Computed values

SrRh2Ge2 in I4/mmm
functional: PBEsol+DMFT
Sommerfeld parameter γ: 3.495 mJ/(mol K²)

ZrCoSi in P4/nmm
functional: PBEsol+DMFT
Sommerfeld parameter γ: 7.881 mJ/(mol K²)

AlRhNiZn in Imm2
functional: PBEsol+DMFT
Sommerfeld parameter γ: 5.384 mJ/(mol K²)

MgZrPdAl in F-43m, on the lattice of MgZrPdZn
functional: PBEsol+DMFT
Sommerfeld parameter γ: 3.936 mJ/(mol K²)

Co2NiCu(11-20) surface in R3m, film 3.7 angstroms in thickness
functional: PBEsol+DMFT
Sommerfeld parameter γ: 144.20 mJ/(mol K²)

Co4Fe3Ni in P-6m2
functional: PBEsol+DMFT
Sommerfeld parameter γ: 108.96 mJ/(mol K²)

IrAg2Ni in I4/mmm, cell parameters taken from IrCo2Ni
functional: PBEsol+DMFT
Sommerfeld parameter γ: 14.424 mJ/(mol K²)

Ti2AgH2 in I4/mmm
functional: PBEsol+DMFT
Sommerfeld parameter γ: 10.270 mJ/(mol K²)

YCo4Ga in F-43m, -3% [001] uniaxial strain
functional: PBEsol+DMFT
Sommerfeld parameter γ: 85.02 mJ/(mol K²)

Ru, +1.5% [0001] uniaxial strain
functional: PBEsol+DMFT
Sommerfeld parameter γ: 2.254 mJ/(mol K²)
lab value: unstrained Ru (A3, P63/mmc): Sommerfeld coefficient = 2.8 mJ/(mol K²)

Ta2CoRu5 in I4/mmm, at 6 GPa
functional: PBEsol+DMFT
Sommerfeld parameter γ: 26.320 mJ/(mol K²)

NbVFe2 in P4/mmm
functional: PBEsol+DMFT
Sommerfeld parameter γ: 14.088 mJ/(mol K²)

NbCoNiAl in F-43m, -0.5% (001) biaxial strain
functional: PBEsol+DMFT
Sommerfeld parameter γ: 17.364 mJ/(mol K²)

ZrTi2N3 in I4/mmm, -1.5% [110] uniaxial strain
functional: PBEsol+DMFT
Sommerfeld parameter γ: 6.474 mJ/(mol K²)

CuS in F-43m
functional: PBEsol+DMFT
Sommerfeld parameter γ: 3.446 mJ/(mol K²)

ordered Hf0.5Ti0.5B2 in P6/mmm, superlattice with a 1 + 1 repeat
functional: PBEsol+DMFT
Sommerfeld parameter γ: 0.879 mJ/(mol K²)